crystal  space group  system  functional  result
GdB<sub>12</sub> (gadolinium dodecaboride)  Fm-3m  (100) face, 4 B termination above 4 B and, on the other side, GdB<sub>4</sub> termination above 4 B  DFT (r2SCAN)  mean surface energy 2.74 J/m²; mean tensile surface stress averaged over directions 2.2 N/m
P<sub>3</sub>SSc<sub>4</sub>  Cmmm  (010) face, Sc<sub>2</sub>P<sub>2</sub> termination above Sc<sub>2</sub>PS and, on the other side, Sc<sub>2</sub>PS termination above Sc<sub>2</sub>P<sub>2</sub>  DFT (r2SCAN)  mean surface energy 0.81 J/m²; mean tensile surface stress averaged over directions 1.7 N/m
Sr<sub>2</sub>RhO<sub>4</sub> (distrontium rhodate)  I4/mmm  (101) face, O termination above Sr and, on the other side, Sr termination above O  DFT (r2SCAN)  mean surface energy 1.33 J/m²; mean tensile surface stress averaged over directions 0.8 N/m
Co<sub>4</sub>ZnZr  F-43m  (110) face, 2 Co termination above ZrCo<sub>2</sub>Zn and, on the other side, ZrCo<sub>2</sub>Zn termination above 2 Co  DFT (r2SCAN)  mean surface energy 2.24 J/m²; mean tensile surface stress averaged over directions 2.0 N/m
As<sub>2</sub>Pd<sub>2</sub>Sr  I4/mmm  (001) face, Sr termination above As and, on the other side, As termination above 2 Pd  DFT (r2SCAN)  mean surface energy 0.94 J/m²; mean tensile surface stress averaged over directions 0.6 N/m
Sr<sub>2</sub>GaTaO<sub>6</sub> (strontium gallium tantalate)  I4/m  (001) face, GaTaO<sub>4</sub> termination above Sr<sub>2</sub>O<sub>2</sub> and, on the other side, Sr<sub>2</sub>O<sub>2</sub> termination above GaTaO<sub>4</sub>  DFT (r2SCAN)  mean surface energy 1.33 J/m²; filled surface states above valence top 0.86 eV; mean tensile surface stress averaged over directions 2.5 N/m
half-Heusler HfIrSb  F-43m  (100) face, HfSb termination above Ir and, on the other side, Ir termination above HfSb  DFT (r2SCAN)  mean surface energy 2.19 J/m²; mean tensile surface stress averaged over directions 1.6 N/m
CoGa<sub>5</sub>Sm  P4/mmm  (001) face, 2 Ga termination above Co and, on the other side, SmGa termination above 2 Ga  DFT (r2SCAN)  mean surface energy 1.09 J/m²; mean tensile surface stress averaged over directions 1.8 N/m
O<sub>6</sub>PdScTe  P4<sub>2</sub>nm  (001) face, PdO<sub>2</sub> termination above TeO<sub>2</sub> and, on the other side, ScO<sub>2</sub> termination above TeO<sub>2</sub>  DFT (r2SCAN)  mean surface energy 1.35 J/m²
Au<sub>4</sub>HfZr  P4/mmm  (001) face, Au termination above Hf and, on the other side, Au termination above Zr  DFT (r2SCAN)  mean surface energy 1.68 J/m²; mean tensile surface stress averaged over directions 3.0 N/m
Ag<sub>16</sub>Ca<sub>6</sub>N  Im-3m  (110) face, Ca<sub>2</sub>Ag<sub>4</sub>N termination above 2 Ca and, on the other side, 2 Ca termination above Ag  DFT (r2SCAN)  mean surface energy 0.85 J/m²; mean tensile surface stress averaged over directions 0.6 N/m
La12MgIn3  P4/mmm  (001) surface, ending in LaIn over 2 La, LaIn, 2 La and LaIn and, on the other side, ending in 2 La over LaMg  DFT (r2SCAN)  mean surface energy 0.83 J/m²; mean tensile surface stress averaged over directions 1.0 N/m
CaNi<sub>2</sub>P<sub>2</sub>  I4/mmm  (001) face, Ca termination above P and, on the other side, P termination above 2 Ni  DFT (r2SCAN)  mean surface energy 1.27 J/m²; mean tensile surface stress averaged over directions 0.9 N/m